First-principles data

r²SCAN+rVV10 gives Cs4Au2BiSb [Amm2] a gravimetric heat capacity at constant volume (298 K) of 0.157 J/g·K.
r2SCAN predicts that RbBe2(BO3)F2 [R-3c] has a gravimetric heat capacity at constant volume (298 K) of 0.697 J/g·K.
r2SCAN gives Au2F8Zn [#14] a gravimetric heat capacity at constant volume (298 K) of 0.375 J/g·K.
r2SCAN predicts that HoS3Sc [#62] has a gravimetric heat capacity at constant volume (298 K) of 0.371 J/g·K.
r2SCAN predicts that ferroelectric rubidium dihydrogen orthophosphate has a gravimetric heat capacity at constant volume (298 K) of 0.602 J/g·K.
r2SCAN gives zinc germanium diphosphide [#115] a gravimetric heat capacity at constant volume (298 K) of 0.436 J/g·K.
r²SCAN+U predicts that NiTeO4 [Imma] has a gravimetric heat capacity at constant volume (298 K) of 0.439 J/g·K.
r2SCAN predicts that As3O9Sc [#9] has a gravimetric heat capacity at constant volume (298 K) of 0.558 J/g·K.
r²SCAN+rVV10 gives TiF4 [P21/c] a gravimetric heat capacity at constant volume (298 K) of 0.799 J/g·K.
r²SCAN+U gives dimolybdenum trioxide [#167] a gravimetric heat capacity at constant volume (298 K) of 0.397 J/g·K.
r2SCAN gives AsAuSi [#5] a gravimetric heat capacity at constant volume (298 K) of 0.224 J/g·K.
r²SCAN+rVV10 predicts that Se2TeY2 [#71] has a gravimetric heat capacity at constant volume (298 K) of 0.259 J/g·K.
r²SCAN+rVV10 predicts that AgGaSeTe [#24] has a gravimetric heat capacity at constant volume (298 K) of 0.250 J/g·K.
r2SCAN gives O6PdV2 [#15] a gravimetric heat capacity at constant volume (298 K) of 0.536 J/g·K.
r2SCAN predicts that copper(II) niobate [#2] has a gravimetric heat capacity at constant volume (298 K) of 0.486 J/g·K.
r²SCAN+U+rVV10 gives chromic iodide [#12] a gravimetric heat capacity at constant volume (298 K) of 0.223 J/g·K.